First-principles data

- K2CuCrSe4 (Fddd): r2SCAN+rVV10 mean Bader basin volume V_Bader of K 21.4 Å^3, mean Bader basin volume V_Bader of Cu 14.4 Å^3, mean Bader basin volume V_Bader of Cr 11.2 Å^3, mean Bader basin volume V_Bader of Se 35.4 Å^3
- CdMg7S6Se2 (P3m1): DFT (PBEsol) directional harmonic mean hole mass ⟨1/mh*⟩⁻¹ 0.725 m_e